Calculated properties

triclinic WCrMo8 in P-1 / BEEF-vdW / unit cell volume 155.5 Å³ / number of formula units Z 1 / volume per atom 15.55 Å³
stannite ZnCu2GeS4 in I-42m / hybrid DFT (HSE06) / cell volume V (Z = 2) 302.3 Å³
hexagonal InCr2B in P63/mmc / DFT (r2SCAN) / volume of the conventional unit cell 106.5 Å³ / number of formula units Z 2
triclinic RuBiO5 in P-1 / r²SCAN+rVV10 / cell volume (Z = 4) 377.2 Å³ / volume per atom 13.47 Å³
Ti5WCo4 in P4/mmm / EAM (force field) / cell volume 147.8 Å³ / number of atoms in the cell 10
Ba2Ir3Pt in R-3m / DFT (r2SCAN) / unit cell volume (hexagonal axes, Z = 3) 369.8 Å³ / volume per atom 20.55 Å³
cubic YLa3O in Pm-3m / mBEEF / unit cell volume 138.4 Å³ / number of atoms in the cell 5
orthorhombic MgN6 in Fddd / DFT (r2SCAN) (remark: doubtful: two programs disagree under PBEsol) / unit cell volume (Z = 8) 962.9 Å³
trigonal SnSeTe in P3m1 / rev-vdW-DF2 / unit cell volume 83.72 Å³ / number of atoms in the cell 3
Zn2SSe in R3m / PET-MAD-S 1.6 (machine-learned potential) / unit-cell volume (hexagonal axes) 253.6 Å³ / number of atoms in the cell 12
rhombohedral InSe in R3m / DFT (LDA) / unit-cell volume (hexagonal axes) 338.5 Å³ / number of atoms in the cell 12
rhombohedral Ge2Si3C2 in R3m / DFT (r2SCAN) / conventional cell volume (hexagonal axes) 628.8 Å³ / number of formula units Z 6
monoclinic Zn2CdRb2O4 in C2/m / MACE-MPA-0+D3(BJ) (machine-learned potential) / unit cell volume (Z = 2) 291.0 Å³
tetragonal Ni2Cu4CoPt in P4/mmm / PET-OMat-S (machine-learned potential) / unit cell volume (8 atoms) 95.74 Å³ / volume per atom 11.97 Å³
tetragonal CdPt8 in I4/mmm / DFT-PBEsol / unit-cell volume 276.1 Å³ / number of formula units Z 2 / volume per atom 15.34 Å³
tetragonal MoCrO6 in P4mm / SevenNet-l3i5 (machine-learned potential) (remark: doubtful: it relaxed to a cell whose proportions differ from the given one's by over 8%) / volume of the unit cell 123.1 Å³ / number of atoms in the cell 8
calcite CaCO3 in R-3c / PBE0 / unit cell volume (hexagonal axes, Z = 6) 371.4 Å³
orthorhombic Ta2AmRaO7 in Immm / DFT (r2SCAN) / cell volume (Z = 4) 653.0 Å³
orthorhombic ZrCuCsS3 in Cmcm / optB88-vdW / unit cell volume (Z = 4) 573.4 Å³
TiIrAg2 in P4/mmm / DFT (r2SCAN) / unit-cell volume (4 atoms) 63.65 Å³ / volume per atom 15.91 Å³
Fe2MnAl in I4/mmm / DFT (r2SCAN) / unit cell volume (Z = 2) 101.2 Å³ / volume per atom 12.65 Å³
monoclinic HfLi2O3 in C2/m / r²SCAN+rVV10 / conventional cell volume (Z = 2) 125.6 Å³
ScIrPtAl in F-43m / DFT (r2SCAN) / unit-cell volume 247.5 Å³ / number of formula units Z 4 / volume per atom 15.47 Å³
orthorhombic CsGeB3O7 in Pna21 / AM05 / volume of the conventional unit cell 688.8 Å³ / number of atoms in the cell 48 / volume per atom 14.35 Å³